r²SCAN+rVV10 predicts that MgCu₂(111)/CaAgAs(101̄0) has a shortest interatomic distance across the interface of 2.35 Å. r²SCAN+rVV10 predicts that palladium monotelluride (0001)/t-HfO₂(101) has a shortest interatomic distance across the interface of 2.15 Å. r²SCAN+rVV10 gives Fm-3m Au(100) on I4/mcm AgAuF4(101) a shortest interatomic distance across the interface of 2.18 Å and an interface dipole Δ of -2.07 eV. r²SCAN+rVV10 gives Fm-3m Al(111) on P63mc ZnS(0001)A a shortest interatomic distance across the interface of 2.28 Å and an interface dipole Δ of -0.809 eV. r²SCAN+rVV10 predicts that tantalum(100)/zinc carbonate (101̄4) has a shortest interatomic distance across the interface of 2.11 Å and an interface dipole Δ of -0.953 eV. r²SCAN+rVV10 predicts that germanium monosulfide (001)/silica(001) [P4₁2₁2] has a shortest interatomic distance across the interface of 1.86 Å and an interface dipole Δ of -2.05 eV. r²SCAN+rVV10 gives Sb₂Te(0001)/hexagonal zinc sulfide (0001)A [4H polytype] a shortest interatomic distance across the interface of 2.44 Å and an interface dipole Δ of -0.42 eV. r²SCAN+rVV10 predicts that sodium(110)/barium carbonate (100) has a shortest interatomic distance across the interface of 2.32 Å and an interface dipole Δ of 1.08 eV. r²SCAN+rVV10 predicts that Ta₃B₂(110)/neodymium gallate (100) has a shortest interatomic distance across the interface of 1.94 Å and an interface dipole Δ of 0.478 eV. r²SCAN+rVV10 predicts that Hf₃Ge₂(100)/rubidium bromide (110) has a shortest interatomic distance across the interface of 2.71 Å and an interface dipole Δ of 1.71 eV.